When Li₂NiMo₃N₆ (P6₃/mcm) is calculated with r²SCAN, the D_calc is 6.65 g/cm3, the energy relative to competing phases is 58 meV atom⁻¹, the E_coh per atom is 5.04 eV/atom and the DOS at the Fermi level is 0.34 per eV per atom.